According to r2SCAN, Na5Sr3 (P4/mmm) has an absorption of a small sphere in water (400 to 700 nm) of 125 μm²/μm³ and an absorption of a small sphere in water (700 to 1350 nm) of 4.2 μm²/μm³.
At the PBEsol level, Mg₂SiO₄ (I4̄2d, No. 122) shows a static dielectric constant of 9. Experimentally, Mg2SiO4 (forsterite, Pnma) has a static permittivity of 6.2 (at 1 MHz).
At the r²SCAN+rVV10 level, ordered In₀.₅Al₀.₅I₂ (P2₁/m, No. 11) shows an electron mass (along b) of 0.65 m_e, an electron mass (at 20° from a) of 2.9 m_e and an electron mass (at 6° from [101]) of 6.1 m_e.
According to r2SCAN, PbCuTm (P6₃mc, No. 186) has a permittivity at 633 nm (ε1) of 15 and a permittivity at 633 nm (ε2) of 36.
According to r2SCAN, Pd₂CoLa₈ (C2/m, No. 12) has an elastic constant (C46) of -2.2 GPa.
At the PET-OMAD-S (machine-learned potential) level, Pd₂LaMgLi (I4̄m2, No. 119) (uniaxial [100] strain of +1.6%) shows a lowest optical phonon at the zone centre (negative if imaginary) of 74.44 cm⁻¹.
According to r²SCAN+rVV10, Ga₂ZnTe₂S₂ (C2, No. 5) has a mean Bader charge (Zn) of 0.77 e, a mean Bader charge (Ga) of 0.99 e, a mean Bader charge (Te) of -0.47 e and a mean Bader charge (S) of -0.92 e.
At the HSE06 level, Ge₃As₂P (C2/m, No. 12) shows a computed least direct gap of 1.40 eV.